{"compound": "L10 AgAu", "space_group": "P4/mmm", "method": "rSCAN", "density of electronic states g(E) within roughly 0.2 eV on either side of the Fermi level [states/eV per atom]": 0.282, "⟨v_F⟩ [10⁵ m/s]": 12.89}
{"compound": "MgPbCs₂Te₄", "space_group": "Fddd", "method": "r²SCAN+rVV10", "E_f [eV atom⁻¹]": -0.8}
{"compound": "Cr2W5", "space_group": "C2/m", "system": "-1.2% biaxial strain in the (010) plane", "method": "SevenNet-l3i5 (machine-learned potential)", "energy difference ΔE with respect to the unstrained lattice [meV atom⁻¹]": 2.292, "average in-plane normal stress (+ tensile, − compressive) [GPa]": -2.076}
{"compound": "DyPtP", "space_group": "P-6m2", "method": "r2SCAN meta-GGA", "unscreened plasma frequency [eV]": 4.27, "root mean square (RMS) electron velocity on the Fermi surface [×10⁵ m/s]": 6.03, "bulk resistivity × electron mean free path [×10⁻¹⁶ Ω m²]": 17.7, "minimum plasma frequency [eV]": 4.26, "Drude plasma energy (maximum over directions) [eV]": 4.27, "resistivity × MFP along the best axis [×10⁻¹⁶ Ω m²]": 15.4}
{"compound": "zinc tin arsenide", "space_group": "R3m", "method": "HSE06 + SOC", "undoped electrical conductivity over relaxation time at 300 K [×10¹⁸ per Ω m s]": 0.31, "undoped electrical conductivity over relaxation time at 600 K [×10¹⁸ per Ω m s]": 1.3, "undoped electrical conductivity over relaxation time at 900 K [×10¹⁸ per Ω m s]": 3.0}
{"compound": "o-hafnium oxide", "space_group": "Pca2₁", "system": "F incorporated on the O sublattice, on the 4a site, fractional coordinates 0.13, 0.43, 0.36", "method": "r²SCAN with HSE06 band edges", "ZPL for capture of a valence-band hole (initial charge state 0) [eV]": 5.41, "Franck–Condon relaxation energy on hole trapping by the 0 charge state [eV]": 1.05, "average phonon energy ⟨ħω⟩ for hole trapping at a defect of charge 0 [meV]": 60, "lower bound on the HR factor for hole capture at charge 0": 17.6, "classical nonradiative hole-trapping barrier (defect charge 0 before capture) [eV]": 4.49, "peak emission energy E_em for hole capture at charge 0 (if radiative) [eV]": 4.35}
{"compound": "Ir₇Ag", "space_group": "P4/mmm", "system": "-1% (110) biaxial strain", "method": "HSE12s+SOC", "computed bandgap [eV]": 0.0}
{"compound": "Zr2MnPd", "space_group": "P4/mmm", "method": "r2SCAN meta-GGA", "ρ × λ (worst axis) [×10⁻¹⁶ Ω m²]": 17.1, "transport spin polarization [%]": 34}
{"compound": "RbSbS₂", "space_group": "P-1", "system": "p-type conduction", "method": "HSE06 + SOC", "thermoelectric power at 600 K and a carrier density of 1e+18 cm⁻³ [μV K⁻¹]": 763, "thermoelectric power at 600 K and a carrier density of 1e+19 cm⁻³ [μV K⁻¹]": 564, "thermoelectric power at 600 K and a carrier density of 1e+20 cm⁻³ [μV K⁻¹]": 366, "thermoelectric power at 600 K and a carrier density of 1e+21 cm⁻³ [μV K⁻¹]": 172}
{"compound": "WTe₂/WSSe van der Waals heterostructure", "method": "HSE06 with r²SCAN's spin-orbit shift", "computed E_g(bottom layer) [eV]": 1.904, "computed E_g(top layer) [eV]": 1.139}
{"compound": "BiB3O6", "space_group": "Pca21", "system": "interstitial O, in the growth that favours it most", "method": "r²SCAN with HSE06 band edges", "formation energy with the Fermi level at midgap [eV]": 4.20}
{"compound": "MoCrB", "space_group": "P4/mbm", "system": "1/1 SL", "method": "HSE06 hybrid DFT", "V/N [Å3/atom]": 11}
{"compound": "BaCa2O3", "space_group": "Immm", "method": "HSE06 hybrid DFT", "V/N [Å3/atom]": 17}
{"compound": "Pb₂RuCaO₆", "space_group": "R-3", "system": "ε_[1-100] = +1.5%, uniaxial", "method": "PBEsol+DMFT", "maximum PM-phase persistent d-shell moment [μB]": 1.259, "largest unscreened (instantaneous) d-shell local moment [μB]": 2.037}
{"compound": "Au₄Pd₂Ba₃", "space_group": "C2/m", "method": "r2SCAN meta-GGA", "ħω_p (intraband, unscreened) [eV]": 3.50, "minimum unscreened plasma energy over polarizations [eV]": 2.52, "lowest bulk plasmon energy [eV]": 7.65, "opaque-surface solar absorptance α_sol [%]": 57, "T_vis of a 10 nm film [%]": 41, "spectral width of the hyperbolic regime [eV]": 0.00}
{"compound": "SrAuO2", "space_group": "C2/m", "system": "-1.5% uniaxial strain along [010]", "method": "HSE06 hybrid DFT", "remark": "doubtful: the k-points may have missed a band edge, or a crossing of bands", "computed bandgap [eV]": 3.0}
{"compound": "GaMnO₃", "space_group": "P2₁", "method": "HSE06 hybrid DFT", "computed bandgap [eV]": 2.6}
{"compound": "TlMo3Se3", "space_group": "P63/m", "method": "r²SCAN+rVV10", "ε_2 at 0.5 eV excluding the intraband (Drude) term": 0.01, "ε_2 at 0.75 eV excluding the intraband (Drude) term": 0.03, "ε_2 at 1 eV excluding the intraband (Drude) term": 0.62, "ε_2 at 1.25 eV excluding the intraband (Drude) term": 0.77, "ε_2 at 1.5 eV excluding the intraband (Drude) term": 4.0, "ε_2 at 2 eV excluding the intraband (Drude) term": 5.0}
{"compound": "Au₆PdZn", "space_group": "I4/mmm", "system": "lattice parameters set to CdPdAu₆ values", "method": "r2SCAN meta-GGA", "wavenumber of the lowest-lying optical phonon at the Brillouin zone centre (negative if imaginary) [1/cm]": 42.17}
{"compound": "SrBaAs₂", "space_group": "P-6m2", "method": "r2SCAN meta-GGA", "harmonic mean of the directional hole effective masses [m0]": 0.731}
{"compound": "Hf₃S₅Se", "space_group": "R3", "method": "HSE06+D3(BJ)", "wavenumber of the lowest-lying optical phonon at the Brillouin zone centre (negative if imaginary) [1/cm]": 58.95}
{"compound": "Au3NbSeTe3", "space_group": "R3m", "method": "MACE-MPA-0+D3(BJ) (machine-learned potential)", "remark": "without LO-TO splitting", "highest Γ-point phonon frequency [1/cm]": 242}
{"compound": "Cu₄Ce₂SrGe₄", "space_group": "Immm", "method": "r²SCAN+rVV10", "remark": "the magnetic order is undecided", "largest local moment [μB]": 0.73, "spontaneous magnetization [T]": 0.00, "magnitude of the spin polarization at the Fermi level [%]": 0.00, "energy advantage of parallel spin alignment over the best alternative arrangement [meV per magnetic atom]": -3}
{"compound": "gamma-Ni₃₁Si₁₂", "system": "(0001) surface plane, 3 Ni termination above Ni", "method": "r2SCAN meta-GGA", "work function φ [eV]": 4.5}